We ran r2SCAN+rVV10 on the orthorhombic Ag3Sn (100)/rhombohedral Bi2Te3 (0001) interface (remark: this method failed a lab check: work of separation) and found that its W_sep is 0.48 J/m^2.
When SrAl2Ge2 (space group P-3m1) is calculated with r2SCAN, the shear modulus is 45.3 GPa, the modulus of elasticity is 109 GPa, the Poisson's coefficient ν is 0.20, the density ρ is 4.12 g cm⁻³, the bulk modulus B is 60.7 GPa and the universal anisotropy index A^U is 0.32.
When BaMgAsF (space group P4/nmm) is calculated with r2SCAN, the slope of Eg versus pressure is 8.5 meV/GPa, the calculated dE_g/d ln V is -0.41 eV, the calculated logarithmic volume derivative of the minimum direct bandgap is -0.41 eV and the bulk modulus B is 47.9 GPa.
When LiCrV(P2O7)2 (space group P1) is calculated with r2SCAN+U, the Js is 0.19 T.
We ran PBEsol+DMFT at 600 K with a fixed double counting, paramagnetic on Ni3Pd5Ag (space group Cmmm) and found that its DMFT bandgap Eg in the PM phase is 0.0 eV, its max. local √⟨m_z²⟩ (DMFT) is 1.07 μB and its DMFT long-time local moment along one axis in the paramagnetic state, maximum over sites is 0.72 μB.
We ran r2SCAN and r2SCAN+rVV10 on In2Te2Se (space group I4_1md) and found that its largest component of the Pockels tensor is 2.60 pm/V, its largest product of the cubed refractive index and the Pockels coefficient is 35.4 pm/V and its maximum n³r/ε with ε along the applied field is 4.46 pm/V.
We ran r2SCAN on Mn5Co (space group Cmmm) and found that its largest phonon frequency in the Brillouin zone is 260 cm-1, its mean vibrational frequency is 176 cm-1, its first-moment Debye temperature is 338 K, its largest gap in the vibrational density of states (VDOS) is 0 cm-1, its zero-point vibrational energy is 32.8 meV atom⁻¹ and its specific heat capacity at constant volume cV (T = 298 K) is 0.421 kJ/(kg K).
When C8H8CaO8 (space group P-1) is calculated with r2SCAN+rVV10 shifted to the HSE06 gap, the long-wavelength refractive index is 1.76, the optical permittivity ε_opt is 3.11, the n(589 nm) is 1.83, the birefringence Δn at long wavelengths is 0.408, the birefringence Δn at 589 nm is 0.480 and the Abbe no. is 13.